Computed values

## ZnFeMn6N2 (space group P4/mmm)
r²SCAN + SOC results
local orbital moment on N for spin quantisation along the c axis: -0.003 μ_B
N orbital magnetic moment (spin quantization axis along a): 0.000 μ_B

## ordered Ga0.5Al0.5As (space group P-4m2), +3.6% shear strain between [100] and [001]
GW (G0W0 from PBE) results
computed direct band gap: 1.654 eV

## ordered Sn0.5Ge0.5Te1.25Se0.75 (space group P1)
OFR2 results
remark: doubtful: it includes the strain energy of another functional's geometry
ΔE_mix vs. P-42c SnGeSe4 and P-42c SnGeTe4: 6.591 meV atom⁻¹

## Zn4AgY5 (space group P4/mmm)
r2SCAN results
Y-4d N(EF) per eV per Y atom: 1.29
Ag-4d N(EF) per eV per Ag atom: 0.049
Zn-3d N(EF) per eV per Zn atom: 0.022

## Hf3W2 (space group R-3m), on the lattice of Ta3W2
PBEsol results
wavenumber of the lowest-lying optical phonon at the Brillouin zone centre (negative if imaginary): 110.4 cm⁻¹

## a-Ge18S11Se49Te22
r²SCAN with HSE06's shift results
remark: a learned potential made the glass; this method failed a lab check: Tauc gap, between like materials
computed Tauc optical gap: 1.224 eV

## Cu3Pr3Sb4 (space group I-43d)
r2SCAN results
bulk modulus B0: 77 GPa

## CuLi5Se3 (space group C2/c)
r²SCAN + SOC results
spin-orbit split-off energy: 0.11 eV
VB spin splitting: 0.00 meV
spin-splitting parameter α of the valence band: 0.00 eV Å
spin-splitting energy ΔE (CB): 0.00 meV
conduction band spin splitting parameter αc: 0.00 eV Å

## K2MnF5·H2O (space group P21/m)
r²SCAN+U results
stiffness matrix element C44: 12.4 GPa
stiffness matrix element C55: 7.4 GPa
stiffness matrix element C66: 18.1 GPa
stiffness matrix element C15: 1.7 GPa
stiffness matrix element C25: 3.1 GPa
stiffness matrix element C35: 2.5 GPa

## Mg6SeS5 (space group C2/m), Cl_S center, site 4g at 0 0.33 0
HSE06 results
charge-state transition level (+/0) referenced to the VBM: 3.52 eV
charge-state transition level (+/0) under the CBM: 0.02 eV

## PtRhSr (space group Imma), (1 0 1) face, terminated by Rh over Sr and, on the other side, terminated by Sr over RhPt2
r2SCAN results
γ_avg: 1.30 J m⁻²
half the trace of the mean surface stress tensor (tensile positive): 2.4 N/m

## AuCuCaSr (space group Amm2)
r2SCAN results
unscreened intraband plasma energy: 4.24 eV
smallest principal value of unscreened ħω_p: 3.50 eV
lowest plasmon energy: 8.59 eV
−Re(ε)/Im(ε) at a wavelength of 633 nm: 0.28
total solar absorptance of an opaque surface: 38 %
daylight transmission at 10 nm thickness: 37 %

## GaCo4La (space group P-6m2)
r2SCAN results
imaginary part of the interband dielectric function at 0.5 eV: 88
imaginary part of the interband dielectric function at 0.75 eV: 62
imaginary part of the interband dielectric function at 1 eV: 45
imaginary part of the interband dielectric function at 1.25 eV: 31
imaginary part of the interband dielectric function at 1.5 eV: 25
imaginary part of the interband dielectric function at 2 eV: 18

## spinel Rh2MnO4
r²SCAN+U results
formation energy relative to the convex hull: 0.0 meV atom⁻¹
ρ: 6.70 g/cm3

## ordered InGa0.5Al0.5S3 (space group C2/c)
r2SCAN results
magnitude of e²qQ/h at the Ga site: 10.9 MHz
maximum gallium nuclear quadrupole resonance (NQR) frequency: 5.50 MHz
EFG Vzz (Al): -0.68 ×10²¹ V/m²
electric field gradient asymmetry η at the aluminum nucleus: 0.33
magnitude of e²qQ/h at the Al site: 2.42 MHz
maximum aluminum nuclear quadrupole resonance (NQR) frequency: 0.712 MHz

## BaLaPt2 (space group P4/mmm)
r2SCAN results
bulk modulus B0: 65 GPa

## Au2Ca2O3 (space group C2/m)
r2SCAN results
computed smallest direct band-gap energy Eg,dir: 2.02 eV

## Ru2LiB2 (space group P4/mbm)
r2SCAN results
volume-normalised absorption cross-section of a small spherical particle in water over 400–700 nm: 13 μm²/μm³
volume-normalised absorption cross-section of a small spherical particle in water over 700–1350 nm: 4.0 μm²/μm³

## CdLiK2Cl5 (space group Cmc21)
r²SCAN+rVV10 results
highest phonon frequency ω_max: 460 cm⁻¹
highest zone-center longitudinal optical phonon frequency: 460 cm⁻¹
average phonon frequency ⟨ω⟩: 155 cm⁻¹
equivalent Debye temperature for the first phonon frequency moment: 297 K
largest gap in the phonon spectrum: 71 cm⁻¹
zero-point energy (ZPE): 28.8 meV atom⁻¹

## gamma0-MgLi2SiO4, electrons in the conduction band
r²SCAN + SOC results
thermopower at 900 K for a doping level of 1e+18 cm⁻³: -551 μV/K
thermopower at 900 K for a doping level of 1e+19 cm⁻³: -354 μV/K
thermopower at 900 K for a doping level of 1e+20 cm⁻³: -170 μV/K

## C20H13ClS (space group P-1)
r²SCAN+rVV10 results
2p orbital population per C atom (occupied states): 3.1
1s orbital population per H atom (occupied states): 0.7
mean energy of the filled hydrogen 1s states measured from the valence band edge: -6.43 eV
3p orbital population per S atom (occupied states): 4.0
mean energy of the filled sulfur 3p states measured from the valence band edge: -3.43 eV
3p orbital population per Cl atom (occupied states): 5.1

## InPd4Y5 (space group P4/mmm)
r2SCAN results
reflectance at 450 nm: 39 %
reflectance at 550 nm: 49 %
reflectance at 633 nm: 50 %
reflectance at 650 nm: 50 %

## a-Ge17Sb18Te65
r²SCAN with HSE06's shift results
remark: a learned potential made the glass; this method failed a lab check: Tauc gap, between like materials
computed Tauc optical gap: 0.438 eV

## AlAg4La (space group Cmmm)
r2SCAN results
stiffness matrix element C11: 136 GPa
stiffness matrix element C12: 57.3 GPa
stiffness matrix element C13: 66.7 GPa
stiffness matrix element C22: 132 GPa
stiffness matrix element C23: 63.0 GPa
stiffness matrix element C33: 146 GPa

## NbTlKCl6 (space group P-31c)
r²SCAN+rVV10 results
magnitude of e²qQ/h at the Cl site: 15.6 MHz
maximum chlorine nuclear quadrupole resonance (NQR) frequency: 8.52 MHz

## Al2Ru (space group Fddd), hole carriers
r²SCAN + SOC results
remark: The undoped crystal's own electrons and holes change the coefficient by 10 μV/K or more up to 10¹⁸ per cm³ at 300 K, up to 10¹⁹ at 600 K and up to 10¹⁹ at 900 K, and the second set's often at heavier doping and lower temperature too. Those values hang on the gap, and on giving electrons and holes the same relaxation time. HSE06 gives these bands a gap of 0.58 eV
max. power factor/τ (T = 300 K): 2.4 ×10¹⁰ W/(m K² s)
max. power factor/τ (T = 600 K): 6.1 ×10¹⁰ W/(m K² s)
max. power factor/τ (T = 900 K): 13 ×10¹⁰ W/(m K² s)

## Ir2RhCoLa6 (space group R3)
r2SCAN results
bulk modulus B0: 53 GPa

## Np2CsF7 (space group Amm2)
r²SCAN+U results
magnetic moment: 0.0 μB per atom

## In0.6875Ga0.3125P/In0.4375Al0.5625As on InP(001)
HSE06 + SOC results
barrier height for electrons going from the first layer to the second layer: 0.231 eV
barrier height for holes going from the first layer to the second layer: -0.032 eV
computed energy gap of the first layer: 1.329 eV
computed energy gap of the second layer: 1.528 eV

## MgRhSb (space group F-43m)
r2SCAN results
ρ: 6.93 g/cm3
formation energy ΔEcp relative to the most competing phases: 31 meV atom⁻¹
energy of cohesion: 3.81 eV/atom
density of states at the Fermi energy: 0.56 per eV per atom

## C22H34Cu2I2O4S4 (space group C2/m)
r²SCAN+rVV10 shifted to the HSE06 gap results
direct absorption onset at α = 1 μm⁻¹: 4.35 eV
computed absorption onset energy minus bandgap: 0.76 eV
direct absorption onset at α = 10 μm⁻¹: 5.12 eV
direct absorption coefficient at 589 nm: 0.00 per μm
ideal PCE at 0.5 μm absorber thickness (direct transitions only): 0.1 %

## Tl3KF4 (space group Pm)
r2SCAN results
mean nearest-neighbour (NN) distance of thallium for a coordination number of 4: 2.576 angstrom